Computed values

r2SCAN with HSE06 band edges run on Zn₃P₂S₈ (P4̄n2), zinc vacancy defect, Wyckoff site 2a, (x, y, z) = (0, 0, 0), atomic chemical potentials minimizing the defect formation energy (remark: further charges may be stable) finished: ΔH_f (E_F = E_VBM + E_g/2) = 0.00 eV
r2SCAN+rVV10 with HSE06 band edges run on chalcopyrite AgAlTe₂, silicon substituting for aluminum, in the growth limit that most favours this defect (remark: further charges may be stable) finished: ΔH_f (E_F = E_VBM + E_g/2) = 0.87 eV
r2SCAN with HSE06 band edges run on Be₂GeSiAs₄ (I4̄), phosphorus substituting for silicon, in the growth limit that most favours this defect finished: ΔH_f (E_F = E_VBM + E_g/2) = 0.95 eV
r2SCAN+rVV10 with HSE06 band edges run on CdCON₂H₄Cl₂ (P1̄), oxygen vacancy defect, in equilibrium with the host's decomposition products (remark: further charges may be stable) finished: ΔH_f (E_F = E_VBM + E_g/2) = 1.37 eV
r2SCAN with HSE06 band edges run on sillimanite (Al₂SiO₅), silicon-on-aluminum antisite, growth environment most conducive to this defect, lattice site 4c (0.15, 0.25, 0.36) finished: ΔH_f (E_F = E_VBM + E_g/2) = -0.01 eV
r2SCAN with HSE06 band edges run on α-AlAsO₄, oxygen vacancy defect, growth environment most conducive to this defect, lattice site 6c (0.11, 0.7, 0.28) (remark: further charges may be stable) finished: ΔH_f (E_F = E_VBM + E_g/2) = 1.89 eV
r2SCAN with HSE06 band edges run on Cu₂HfTe₃ (C2/m), hafnium-on-copper antisite, Wyckoff position 4i (0.05, 0, 0.15), at the chemical potential limit that most favours the defect (remark: further charges may be stable) finished: ΔH_f (E_F = E_VBM + E_g/2) = 2.61 eV
r2SCAN+rVV10 with HSE06 band edges run on MgCdTe2 (R3m), Te on Cd's site, in the growth that favours it most (remark: further charges may be stable) finished: ΔH_f (E_F = E_VBM + E_g/2) = 1.73 eV
r2SCAN+rVV10 with HSE06 band edges run on Cu₂In₂Te₃S (C2), hydrogen interstitial, in the growth limit that most favours this defect finished: ΔH_f (E_F = E_VBM + E_g/2) = 1.72 eV
r2SCAN with HSE06 band edges run on Ag₂SO₃ (P2₁/c), sodium substituting for silver, 4e site at (0.07, 0.02, 0.2), most favorable growth conditions for the defect finished: ΔH_f (E_F = E_VBM + E_g/2) = 0.74 eV
r2SCAN with HSE06 band edges run on K₂Zr(BO₃)₂ (R3̄m), boron vacancy defect, in the growth limit that most favours this defect finished: ΔH_f (E_F = E_VBM + E_g/2) = 2.98 eV
r2SCAN with HSE06 band edges run on Ag₂MgSnS₄ (P4̄2m), silver-on-magnesium antisite, in the growth limit that most favours this defect finished: ΔH_f (E_F = E_VBM + E_g/2) = 0.25 eV
r2SCAN+rVV10 with HSE06 band edges run on Bi4In2S9 (P-3c1), Bi on In's site, in the growth that favours it most (remark: further charges may be stable) finished: ΔH_f (E_F = E_VBM + E_g/2) = -0.05 eV
r2SCAN with HSE06 band edges run on Sr₂Bi₂O₂S₃ (C2/m), lead substituting for bismuth, in the growth limit that most favours this defect finished: ΔH_f (E_F = E_VBM + E_g/2) = 0.40 eV
r2SCAN with HSE06 band edges run on LiNbO3-type MgTiO₃, oxygen vacancy defect, in the growth limit that most favours this defect (remark: further charges may be stable) finished: ΔH_f (E_F = E_VBM + E_g/2) = -0.34 eV
r2SCAN+rVV10 with HSE06 band edges run on LaPS4 (I41/acd), interstitial H, in the growth that favours it most (remark: further charges may be stable) finished: ΔH_f (E_F = E_VBM + E_g/2) = 1.35 eV
r2SCAN with HSE06 band edges run on La₂MgNiO₆ (R3̄), lanthanum vacancy defect, in the growth limit that most favours this defect (remark: further charges may be stable) finished: ΔH_f (E_F = E_VBM + E_g/2) = 4.95 eV
r2SCAN+rVV10 with HSE06 band edges run on BaTe (P6₃/mmc), tellurium vacancy defect, in the growth limit that most favours this defect (remark: further charges may be stable) finished: ΔH_f (E_F = E_VBM + E_g/2) = -0.20 eV
r2SCAN+rVV10 with HSE06 band edges run on AgAuCl₄ (C2/c), gold-on-silver antisite, in equilibrium with the host's decomposition products finished: ΔH_f (E_F = E_VBM + E_g/2) = 0.63 eV
r2SCAN with HSE06 band edges run on antifluorite Mg₂C, silicon substituting for carbon, in the growth limit that most favours this defect (remark: further charges may be stable) finished: ΔH_f (E_F = E_VBM + E_g/2) = 1.37 eV
r2SCAN with HSE06 band edges run on wurtzite ZnS (P63mc), S on Zn's site, in the growth that favours it most finished: ΔH_f (E_F = E_VBM + E_g/2) = 2.40 eV
r2SCAN with HSE06 band edges run on Li2TaNbO6 (R3), interstitial H, in the growth that favours it most finished: ΔH_f (E_F = E_VBM + E_g/2) = -0.01 eV
r2SCAN with HSE06 band edges run on t-ZrO₂, cobalt substituting for zirconium, in the growth limit that most favours this defect (remark: further charges may be stable) finished: ΔH_f (E_F = E_VBM + E_g/2) = 0.97 eV
r2SCAN with HSE06 band edges run on Mg2GaSbN4 (Pmn21), C on N's site, site 4b at 0.25 0.18 0.61, in equilibrium with the phases into which the crystal would decompose finished: ΔH_f (E_F = E_VBM + E_g/2) = 4.85 eV